DFT results

Calculations on Rb$_{3}$K$_{2}$I$_{5}$ (C2/m) with r2SCAN+rVV10 yield a net moment m per formula unit of 0.00 μ_B. With r2SCAN, we obtain for Cr$_{5}$C$_{2}$Se (P$\bar{1}$) a net moment m per formula unit of 0.00 μ_B. Calculations on cubic Laves phase HoIr$_{2}$ with r2SCAN (remark: 4f moments left out) yield a net moment m per formula unit of 0.00 μ_B. With r2SCAN, we obtain for EuRhGaGe (Pnma) (remark: the magnetic order is undecided) a net moment m per formula unit of 0.00 μ_B. Calculations on Fe$_{3}$RuV$_{2}$O$_{12}$ (Cc) with r2SCAN+U yield a net moment m per formula unit of 2.00 μ_B. Calculations on CdGaAlTe4 (I-4) with r2SCAN yield a net moment m per formula unit of 0.00 μ_B. With r2SCAN, we obtain for rocksalt VN (Fm$\bar{3}$m) a net moment m per formula unit of 0.00 μ_B. Calculations on distorted rutile MoO$_{2}$ with PBE0 (remark: in its own antiferromagnetic order) yield a net moment m per formula unit of 0.00 μ_B. Calculations on Ca$_{2}$MgP$_{2}$ (P3m1) with r2SCAN+rVV10 yield a net moment m per formula unit of 0.00 μ_B. Calculations on BaRuH$_{8}$ (I$\bar{4}$m2) with r2SCAN yield a net moment m per formula unit of 0.00 μ_B. With r2SCAN+rVV10, we obtain for KPbBr$_{3}$ (R$\bar{3}$) a net moment m per formula unit of 0.00 μ_B. Calculations on Cs2SbCl6 (I41/amd) with HSEsol yield a net moment m per formula unit of 0.00 μ_B. Calculations on Ca$_{2}$UO$_{4}$ (Pbam) with r2SCAN+U (remark: the magnetic order is undecided) yield a net moment m per formula unit of 2.00 μ_B. Calculations on FeRh$_{2}$In (Fm$\bar{3}$m) with LDA yield a net moment m per formula unit of 4.10 μ_B. With r2SCAN, we obtain for Sc$_{2}$OsZn (Fm$\bar{3}$m) a net moment m per formula unit of 0.00 μ_B. Calculations on cubic double perovskite Sr$_{2}$CrNbO$_{6}$ with LDA+U (remark: not the ground state) yield a net moment m per formula unit of 3.0 μ_B.